Ba2 Bi1 La1 O6 (C2/m) by r²SCAN+rVV10 -> conventional cell volume 337.2 Å³, number of atoms in the cell 20, volume per atom 16.86 Å³
Ag2 Au1 Pd5 (Cmmm) by r²SCAN+rVV10 -> volume of the unit cell 248.1 Å³, number of formula units Z 2
Co1 Cr1 Sb1 (Pnma) by r²SCAN (remark: doubtful) -> volume of the conventional unit cell (Z = 4) 196.8 Å³
Cu1 F12 Fe1 Na4 Zn2 (Cm) by SevenNet-0 (machine-learned potential) -> unit cell volume (40 atoms) 483.0 Å³, volume per atom 12.08 Å³
Nb1 Pt2 (Fd-3m) by SCAN -> conventional cell volume (24 atoms) 381.2 Å³
Ba2 Ge1 O6 Zr1 (P4/mmm) by MS1 -> volume of the conventional unit cell 134.6 Å³, number of formula units Z 1
Al2InGaTeSeS2 (Pm) by AM05 -> unit cell volume 222.2 Å³, number of formula units Z 1
CBr3F (fluorotribromomethane) (Pnma) by r²SCAN+D3(BJ)+SOC -> unit cell volume 521.8 Å³, number of formula units Z 4
WS2 (tungsten(IV) sulfide) (P4_2/mnm) by MACE-MPA-0 (machine-learned potential) -> volume of the conventional unit cell 108.9 Å³, number of atoms in the cell 6
C6H15Cl3CuN2O (Pna2_1) by r²SCAN+D3(BJ) -> volume of the unit cell 1064 Å³, number of formula units Z 4
Cu1 Hf1 Rb1 Te3 (P2_1/m) by r²SCAN+rVV10 -> volume of the unit cell 370.0 Å³, number of formula units Z 2
Bi2TeSe5 (P1) by r²SCAN+rVV10 -> unit cell volume 1418 Å³, number of atoms in the cell 48, volume per atom 29.55 Å³
Ruddlesden-Popper distrontium titanate by rigid-ion Morse (force field) -> unit cell volume (14 atoms) 193.8 Å³
CsCl-type TiOs by MACE-MPA-0 (machine-learned potential) -> volume of the conventional unit cell (2 atoms) 29.53 Å³, volume per atom 14.77 Å³
Eu2 Li2 Te3 (R-3m) by GGA-PBE -> conventional cell volume (hexagonal axes) 630.6 Å³, number of formula units Z 3
Na4SeSO8 (F222) by GGA-PBEsol -> unit cell volume (56 atoms) 748.3 Å³, volume per atom 13.36 Å³